DFT (r2SCAN) gives the (010) surface of Ta$_{2}$O$_{5}$ (#59) (top layer O, then TaO) an occupied surface-state level above the bulk VBM of 1.32 eV and an isotropic surface stress f (tensile positive) of 4.4 N/m. hybrid DFT (HSE06) predicts that O vacancy in α-Bi2O2(SeO3) (Aem2) (site 4a at 0 0 0.25) (remark: further charges may be stable) has a (0/2+) charge transition level above the VBM of 2.73 eV and a (0/2+) charge transition level below the CBM of 1.33 eV. BEEF-vdW gives NiCu$_{2}$ (#139) (on the lattice of NiAu2) a frequency of the lowest Γ-point optical mode (negative values denote imaginary frequencies) of 67.64 cm⁻¹. DFT (r2SCAN) predicts that Cu2SnTe3 (Cmc21) (+1% biaxial strain in the (001) plane) has an a-axis lattice constant of 13.07 Å, a lattice parameter b of 7.530 Å, a c lattice constant of 7.107 Å, a calculated density of 5.967 g/cm3, an average nearest-neighbor distance of 2.622 Å and a shortest Te nearest-neighbour distance of 2.587 Å. Experimentally, unstrained Cu2SnTe3 (phase not stated) has a density of 6.23 g/cm³ (directly measured, not X-ray).